{"compound": "tetragonal LaSe2", "space_group": "P4/nmm, tetragonal", "system": "holes", "method": "r2SCAN + SOC", "remark": "The undoped crystal's own electrons and holes change the coefficient by 10 μV/K or more up to 10²⁰ per cm³ at 300 K, up to 10²¹ at 600 K and up to 10²¹ at 900 K, and the second set's often at heavier doping and lower temperature too. Those values hang on the overlap, and on giving electrons and holes the same relaxation time. r2SCAN can close a real gap", "Seebeck coefficient at 600 K (doping 1e+18 per cm³) [μV/K]": 2, "Seebeck coefficient at 600 K (doping 1e+19 per cm³) [μV/K]": 2, "Seebeck coefficient at 600 K (doping 1e+21 per cm³) [μV/K]": 0}
{"compound": "rock-salt BaO", "system": "conduction electrons", "method": "r2SCAN + SOC", "Seebeck coefficient at 600 K (doping 1e+18 per cm³) [μV/K]": -605, "Seebeck coefficient at 600 K (doping 1e+19 per cm³) [μV/K]": -408, "Seebeck coefficient at 600 K (doping 1e+20 per cm³) [μV/K]": -216, "Seebeck coefficient at 600 K (doping 1e+21 per cm³) [μV/K]": -70}
{"compound": "trigonal InSiTe3", "space_group": "P-31m, trigonal", "system": "holes", "method": "r2SCAN + SOC", "remark": "The undoped crystal's own electrons and holes change the coefficient by 10 μV/K or more up to 10¹⁸ per cm³ at 600 K and up to 10¹⁹ at 900 K, and the second set's often at heavier doping and lower temperature too. Those values, of which some even have their sign reversed, hang on the gap, and on giving electrons and holes the same relaxation time. r2SCAN usually makes a gap too narrow. HSE06 gives these bands a gap of 0.81 eV", "Seebeck coefficient at 600 K (doping 1e+18 per cm³) [μV/K]": 496, "Seebeck coefficient at 600 K (doping 1e+19 per cm³) [μV/K]": 392, "Seebeck coefficient at 600 K (doping 1e+20 per cm³) [μV/K]": 230, "Seebeck coefficient at 600 K (doping 1e+21 per cm³) [μV/K]": 113}
{"compound": "monoclinic In4SiS4", "space_group": "Cc, monoclinic", "system": "holes", "method": "HSE06 + SOC", "Seebeck coefficient at 600 K (doping 1e+18 per cm³) [μV/K]": 616, "Seebeck coefficient at 600 K (doping 1e+19 per cm³) [μV/K]": 418, "Seebeck coefficient at 600 K (doping 1e+20 per cm³) [μV/K]": 224, "Seebeck coefficient at 600 K (doping 1e+21 per cm³) [μV/K]": 64}
{"compound": "trigonal Zr2HfSe6", "space_group": "P-3m1, trigonal", "system": "holes", "method": "HSE06 + SOC", "Seebeck coefficient at 600 K (doping 1e+18 per cm³) [μV/K]": 573, "Seebeck coefficient at 600 K (doping 1e+19 per cm³) [μV/K]": 378, "Seebeck coefficient at 600 K (doping 1e+20 per cm³) [μV/K]": 193}
{"compound": "monoclinic WLaBO6", "space_group": "P21, monoclinic", "system": "conduction electrons", "method": "r2SCAN + SOC", "Seebeck coefficient at 600 K (doping 1e+18 per cm³) [μV/K]": -760, "Seebeck coefficient at 600 K (doping 1e+19 per cm³) [μV/K]": -561, "Seebeck coefficient at 600 K (doping 1e+20 per cm³) [μV/K]": -363, "Seebeck coefficient at 600 K (doping 1e+21 per cm³) [μV/K]": -165}
{"compound": "yavapaiite-type BaSnP2O8", "system": "conduction electrons", "method": "r2SCAN + SOC", "Seebeck coefficient at 600 K (doping 1e+18 per cm³) [μV/K]": -534, "Seebeck coefficient at 600 K (doping 1e+19 per cm³) [μV/K]": -337, "Seebeck coefficient at 600 K (doping 1e+20 per cm³) [μV/K]": -157, "Seebeck coefficient at 600 K (doping 1e+21 per cm³) [μV/K]": -55}
{"compound": "trigonal MoW3Se4S4", "space_group": "P3m1, trigonal", "system": "conduction electrons", "method": "HSE06 + SOC", "Seebeck coefficient at 600 K (doping 1e+18 per cm³) [μV/K]": -559, "Seebeck coefficient at 600 K (doping 1e+19 per cm³) [μV/K]": -361, "Seebeck coefficient at 600 K (doping 1e+20 per cm³) [μV/K]": -169, "Seebeck coefficient at 600 K (doping 1e+21 per cm³) [μV/K]": -64}